DFT results

WC run on cubic MgO2, ε_[001] = +3%, uniaxial finished: lowest optical phonon frequency at Γ (imaginary shown as negative) = 206.8 cm-1
r2SCAN run on trigonal ZnMnS2 (P3m1, trigonal) finished: largest atomic magnetic moment = 4.11 Bohr magnetons, saturation magnetisation μ_0M_s = 0.00 T, energy by which FM order is favored over the best competing order = -130 meV per magnetic atom